Simulation summary

compound & space group & system & method & result \\
\hline
tetragonal AgCuGa$_2$Se$_4$ & I$\bar{4}$ & H interstitial defect (H$_\text{i}$), at the defect's most favorable μ limit & r²SCAN with HSE06 band edges & defect formation energy at the valence band maximum (q = +1) 0.94 eV; defect formation energy at the valence band maximum (q = -1) 3.19 eV \\
monoclinic Ag$_2$Ga$_2$TeSe$_3$ & C2 & Ga-site Fe (Fe$_\text{Ga}$), at the defect's most favorable μ limit & r²SCAN+rVV10 with HSE06 band edges & defect formation energy at the valence band maximum (q = +1) 0.56 eV; defect formation energy at the valence band maximum (q = 0) 0.33 eV; defect formation energy at the valence band maximum (q = -1) 1.27 eV; defect formation energy at the valence band maximum (q = -2) 3.52 eV \\